Formula; Symmetry; Case; Functional; Lowest Γ-point phonon frequency excluding acoustic modes (imaginary reported as negative) [cm^-1]
O6 Pb1 V2; C2/m, #12; -; GGA-PBEsol; 60.24
Mg2Zn3Te2O3; P1; -; MACE-MPA-0 (machine-learned potential); 73.19
Si4GeSn3; P-43m; -; r²SCAN; 75.00
H3BOF4; P-1; at 1.5 GPa; HSE06+D3(BJ); 77.10
In4 N1 P1 Sb2; Amm2, #38; -; r²SCAN; 34.82
Al1 Cs1 S2; C2/c, #15; -; SevenNet-l3i5 (machine-learned potential); 24.54
Ag1 Sc1 Si1 Sn1; Pmmm, #47; -; HSE; 41.90
Rh1 Ti1 Zr1; P4/nmm, #129; -; PET-OMat-S (machine-learned potential); 84.74